First-principles data

According to DFT-r2SCAN, BaSi6ON8 (space group Imm2) has a temperature derivative of the valence band maximum energy at 300 K without thermal expansion of 0.37 meV/K, a ZPR_v at fixed lattice constants of 261 meV and a VBM renormalization at 300 K without thermal expansion of 330 meV. According to DFT-r2SCAN, CuAu-ordered Ga₂AsP has a temperature derivative of the conduction band minimum energy at 300 K without thermal expansion of -0.23 meV/K, a zero-point shift ΔE_CBM excluding lattice expansion of -33 meV and a conduction band edge shift at 300 K (fixed lattice) of -83 meV. According to DFT-r2SCAN, Li₂SrNiH₆ (space group C2/m, no. 12) has a temperature derivative of the conduction band minimum energy at 300 K without thermal expansion of -0.15 meV/K, a zero-point shift ΔE_CBM excluding lattice expansion of -150 meV and a conduction band edge shift at 300 K (fixed lattice) of -175 meV.